Computed values

* CuBi with Al on 2 of 12 Bi sites: DFT (r2SCAN) (remark: it fails the test of stability) relative volume of formation -3.86 %, formation enthalpy ΔHf 0.0816 eV/atom, reaction energy for formation from competing phases 0.15 eV/atom
* Au5Sn alloyed with Ga at 1 of 4 Sn positions: DFT (r2SCAN) relative volume of formation -3.89 %, formation enthalpy ΔHf -0.0298 eV/atom, reaction energy for formation from competing phases 0.0365 eV/atom
* PtIn2:Au,Sn (2 Au_Pt per 7 Pt sites, 1 Sn_In per 14 In sites): DFT (r2SCAN) relative volume of formation -2.42 %, formation enthalpy ΔHf -0.529 eV/atom, reaction energy for formation from competing phases -0.011 eV/atom
* PtAl2 with Pb on 6 of 14 Al sites: DFT (r2SCAN) (remark: it fails the test of stability) relative volume of formation 4.57 %, formation enthalpy ΔHf -0.579 eV/atom, reaction energy for formation from competing phases 0.21 eV/atom
* Ni3Sn2 with Cu on 1 of 12 Ni sites and Zn on 1 of 8 Sn sites: DFT (r2SCAN) relative volume of formation -12.2 %, formation enthalpy ΔHf -0.230 eV/atom, reaction energy for formation from competing phases 0.022 eV/atom
* Pd2Al3 crystal: DFT (r2SCAN) relative volume of formation 2.44 %, formation enthalpy ΔHf -390.70 kJ/mol, reaction energy for formation from competing phases -20.60 kJ/mol, E 188.800 GPa, volume modulus of elasticity 141.4 GPa, polycrystalline shear modulus 73.9 GPa
* Pd5Ga3 crystal: DFT (r2SCAN) relative volume of formation -11.9 %, formation enthalpy ΔHf -496.8 kJ/mol, reaction energy for formation from competing phases 10.4 kJ/mol, E 119 GPa, volume modulus of elasticity 162 GPa, polycrystalline shear modulus 43 GPa
* AuZn with Pd on 4 of 10 Au sites and Bi on 5 of 10 Zn sites: DFT (r2SCAN) (remark: it fails the test of stability) relative volume of formation -5.65 %, formation enthalpy ΔHf -0.191 eV/atom, reaction energy for formation from competing phases 0.081 eV/atom
* NiGa crystal: DFT (r2SCAN) relative volume of formation -19.8 %, formation enthalpy ΔHf -69.6 kJ/mol, reaction energy for formation from competing phases 7.6 kJ/mol
* Cu10Sn3:Fe,In (6 Fe_Cu per 20 Cu sites, 1 In_Sn per 6 Sn sites): DFT (r2SCAN) (remark: it fails the test of stability) relative volume of formation -8.03 %, formation enthalpy ΔHf 0.0656 eV/atom, reaction energy for formation from competing phases 0.0904 eV/atom
* Cu3Sn:Fe,Al (9 Fe_Cu per 30 Cu sites, 2 Al_Sn per 10 Sn sites): DFT (r2SCAN) relative volume of formation -8.43 %, formation enthalpy ΔHf 0.00115 eV/atom, reaction energy for formation from competing phases 0.062 eV/atom
* Au5Sn with Pt on 2 of 20 Au sites and In on 1 of 4 Sn sites: DFT (r2SCAN) relative volume of formation -4.68 %, formation enthalpy ΔHf -0.0673 eV/atom, reaction energy for formation from competing phases 0.0842 eV/atom
* AuAl alloyed with Pt at 6 of 12 Au positions: DFT (r2SCAN) (remark: it fails the test of stability) relative volume of formation 2.01 %, formation enthalpy ΔHf -0.7300 eV/atom, reaction energy for formation from competing phases 0.0661 eV/atom
* PdSn3:Au,In (4 Au_Pd per 8 Pd sites, 7 In_Sn per 24 Sn sites): DFT (r2SCAN) relative volume of formation -4.68 %, formation enthalpy ΔHf -0.232 eV/atom, reaction energy for formation from competing phases 0.035 eV/atom
* Cu9Al4: DFT (r2SCAN) relative volume of formation -3.79 %, formation enthalpy ΔHf -289 kJ/mol, reaction energy for formation from competing phases -25 kJ/mol, E 204 GPa, volume modulus of elasticity 147 GPa, polycrystalline shear modulus 80 GPa
* NiBi3 with Fe on 1 of 8 Ni sites: DFT (r2SCAN) relative volume of formation -8.86 %, formation enthalpy ΔHf 0.0510 eV/atom, reaction energy for formation from competing phases 0.0674 eV/atom
* Au5Sn alloyed with Cu at 6 of 20 Au positions: DFT (r2SCAN) relative volume of formation -4.25 %, formation enthalpy ΔHf -0.0258 eV/atom, reaction energy for formation from competing phases 0.0660 eV/atom
* Cu3Sn:Pd,Al (6 Pd_Cu per 30 Cu sites, 2 Al_Sn per 10 Sn sites): DFT (r2SCAN) relative volume of formation -8.64 %, formation enthalpy ΔHf -0.167 eV/atom, reaction energy for formation from competing phases 0.053 eV/atom
* AuAl alloyed with Pd at 1 of 12 Au positions: DFT (r2SCAN) relative volume of formation 2.79 %, formation enthalpy ΔHf -0.443 eV/atom, reaction energy for formation from competing phases 0.0057 eV/atom
* NiGa with Al on 2 of 10 Ga sites: DFT (r2SCAN) relative volume of formation -18.3 %, formation enthalpy ΔHf -0.426 eV/atom, reaction energy for formation from competing phases 0.030 eV/atom
* Pt2Ga3 alloyed with Sn at 6 of 12 Ga positions: DFT (r2SCAN) (remark: it fails the test of stability) relative volume of formation -2.95 %, formation enthalpy ΔHf -0.524 eV/atom, reaction energy for formation from competing phases 0.10 eV/atom
* PdAl2 alloyed with Sb at 7 of 14 Al positions: DFT (r2SCAN) (remark: it fails the test of stability) relative volume of formation -3.79 %, formation enthalpy ΔHf -0.449 eV/atom, reaction energy for formation from competing phases 0.18 eV/atom
* Cu7In3:Zn,Ga (6 Zn_Cu per 28 Cu sites, 2 Ga_In per 12 In sites): DFT (r2SCAN) relative volume of formation -9.19 %, formation enthalpy ΔHf -0.0519 eV/atom, reaction energy for formation from competing phases 0.017 eV/atom
* Pt7Zn12: DFT (r2SCAN) relative volume of formation -0.80 %, formation enthalpy ΔHf -992.9 kJ/mol, reaction energy for formation from competing phases -138.7 kJ/mol, E 156.900 GPa, volume modulus of elasticity 160.1 GPa, polycrystalline shear modulus 58.7 GPa
* Cu6Sn5 alloyed with Pd at 6 of 12 Cu positions: DFT (r2SCAN) relative volume of formation -6.35 %, formation enthalpy ΔHf -0.3315 eV/atom, reaction energy for formation from competing phases 0.0019 eV/atom
* NiIn:Cu,Al (6 Cu_Ni per 12 Ni sites, 2 Al_In per 12 In sites): DFT (r2SCAN) relative volume of formation -4.09 %, formation enthalpy ΔHf -0.186 eV/atom, reaction energy for formation from competing phases 0.037 eV/atom
* Cu10Sn3 alloyed with In at 3 of 6 Sn positions: DFT (r2SCAN) relative volume of formation -8.24 %, formation enthalpy ΔHf -0.0131 eV/atom, reaction energy for formation from competing phases 0.0136 eV/atom
* NiSn alloyed with Sb at 5 of 10 Sn positions: DFT (r2SCAN) relative volume of formation -15.27 %, formation enthalpy ΔHf -0.2875 eV/atom, reaction energy for formation from competing phases -0.0236 eV/atom
* Ni5Al3 alloyed with Cu at 5 of 15 Ni positions: DFT (r2SCAN) relative volume of formation -8.33 %, formation enthalpy ΔHf -0.476 eV/atom, reaction energy for formation from competing phases 0.040 eV/atom
* PdSn2 alloyed with Sb at 8 of 16 Sn positions: DFT (r2SCAN) (remark: it fails the test of stability) relative volume of formation -8.46 %, formation enthalpy ΔHf -0.278 eV/atom, reaction energy for formation from competing phases 0.10 eV/atom
* Cu10Sn3:Pd,Al (10 Pd_Cu per 20 Cu sites, 1 Al_Sn per 6 Sn sites): DFT (r2SCAN) (remark: it fails the test of stability) relative volume of formation -7.27 %, formation enthalpy ΔHf -0.3170 eV/atom, reaction energy for formation from competing phases 0.0683 eV/atom
* Pd2Sn:Co,Zn (2 Co_Pd per 16 Pd sites, 2 Zn_Sn per 8 Sn sites): DFT (r2SCAN) (remark: it fails the test of stability) relative volume of formation -10.04 %, formation enthalpy ΔHf -0.4519 eV/atom, reaction energy for formation from competing phases 0.0822 eV/atom